First-principles data

We ran PBEsol on HSE06 bands+SOC on holes in 1T-SnSe2 (space group P-3m1) (remark: Along at least one direction, the mobility isn't converged) and found that its effective density of states at 300 K is 12 ×10¹⁹ per cm³, its modelled Seebeck coefficient at 1e18 per cm3 at 300 K is 590 μV/K, its modelled highest power factor at 300 K is 14 μW/(cm K²), its electronic permittivity is 9.80, its static permittivity is 17.8 and its highest phonon energy is 31 meV.